DFT results

Crystal; Symmetry; System; Theory; Remark; Result
monoclinic KAgV₂O₆; C2/c, No. 15; -; r2SCAN+U; -; enthalpy of formation -2.1 eV per atom
hexagonal CsH₄; P6₃/m, No. 176; -; DFT-r2SCAN; -; average volume per atom 29 Å3/atom
CdI2-type PtO₂; -; -; r2SCAN+D4; -; magnetic moment 0.0 μ_B/atom
MnFe3Ni4; I4/mmm; +0.5% uniaxial strain along [001]; MEAM (force field); -; "strain energy per atom 0.164 meV per atom; uniaxial normal stress (compression negative) 0.910 GPa"
cubic double perovskite Sr₂CrNbO₆; -; -; r2SCAN+rVV10; -; "mass per unit volume 5.69 g/cm^3; decomposition energy (negative if stable) -89 meV per atom; atomisation energy per atom 6.30 eV per atom"
cubic KCaSb; F4̄3m, No. 216; -; DFT-r2SCAN; -; average volume per atom 36 Å3/atom
monoclinic ordered Cs₁.₅K₀.₅AgBi; Pm, No. 6; -; DFT-r2SCAN; doubtful: it includes the strain energy of another functional's geometry; energy relative to the composition-weighted average of K₂AgBi and Cs₂AgBi in their Cmcm forms 9.681 meV per atom
BaSrMn2P4; Amm2; -; DFT-r2SCAN; -; enthalpy of formation -1.0 eV per atom
tetragonal Ca₃Au₂In; P4/mmm, No. 123; -; DFT-r2SCAN; -; average volume per atom 25 Å3/atom
Pt2InSb; P-3m1; -; DFT-r2SCAN; -; resistivity ρ at 300 K 15 μΩ-cm
rhombohedral Cs₂PbGeI₆; R3̄, No. 148; -; r2SCAN+rVV10; -; magnetic moment 0.0 μ_B/atom
orthorhombic Cs₂NiSb₂; Cmcm, No. 63; -; r2SCAN+rVV10; the magnetic order is undecided; "largest site-resolved magnetic moment 0.46 μB; magnetization 0.00 T; absolute value of the spin polarization at EF 0.0 %; ferromagnetic stabilization energy relative to the lowest competing magnetic order -3 meV per magnetic atom"